Computed values

Task: estimate the DFT-PBE result for HfTi2Si2 (I4/mmm).
Answer: unit cell volume (10 atoms) 165.5 Å³

Task: estimate the DFT (r2SCAN) result for wurtzite AlSb (P63mc).
Answer: unit cell volume 118.2 Å³ and number of formula units Z 2

Task: estimate the r2SCAN+U+rVV10 result for monoclinic Rb$_{3}$Tl$_{3}$CrCl$_{8}$ (No. 12).
Answer: unit cell volume (Z = 2) 1024 Å³

Q: What does DFT (r2SCAN) give for tetragonal TlBi (No. 123) (remark: doubtful: it relaxed to a cell whose proportions differ from the given one's by over 8%)?
A: The unit cell volume (2 atoms) is 63.55 Å³.